Formula & Space group & Functional & Result \\
\hline
SnCdAg$_{2}$Te$_{4}$ & I$\bar{4}$2m & DFT (r2SCAN) & shear modulus 13 GPa; Young's modulus 36 GPa \\
In$_{5}$PtIrLa & Imm2 & DFT (r2SCAN) & shear modulus 36.6 GPa; Young's modulus 96.7 GPa; Poisson ratio 0.32; density 10 g/cm³; hydrostatic bulk modulus 89.6 GPa; universal anisotropy index 0.18 \\
HoAuGe & P63mc & DFT (r2SCAN) & shear modulus 51.0 GPa; Young's modulus 132 GPa; Poisson ratio 0.29; density 11.7 g/cm³; hydrostatic bulk modulus 102 GPa; universal anisotropy index 0.26 \\
Al$_{2}$Mn$_{5}$K$_{3}$Ge$_{2}$O$_{18}$ & P1 & DFT (r2SCAN) & shear modulus 36 GPa; Young's modulus 93 GPa \\
Co2Ni & I4/mmm & DFT (r2SCAN) & shear modulus 107 GPa; Young's modulus 275 GPa; Poisson ratio 0.29; density 9.13 g/cm³; hydrostatic bulk modulus 213 GPa; universal anisotropy index 1.0 \\
LiGdCd10O8S4 & P1 & DFT (r2SCAN) & shear modulus 16 GPa; Young's modulus 43 GPa \\
MgRuO4 & I41md & DFT (r2SCAN) & shear modulus 68 GPa; Young's modulus 181 GPa \\
CoIrSn4 & P4/mmm & DFT (r2SCAN) & shear modulus 41.0 GPa; Young's modulus 110 GPa; Poisson ratio 0.34; density 9.83 g/cm³; hydrostatic bulk modulus 117 GPa; universal anisotropy index 0.09 \\